DFT results

Mg2CaI6 (magnesium calcium iodide) [C2/m]; rVV10; cell volume (Z = 2) 660.1 Å³
InGa2AlSb4 [Pm]; PET-OMat-S (machine-learned potential); cell volume 253.5 Å³; number of formula units Z 1; volume per atom 31.69 Å³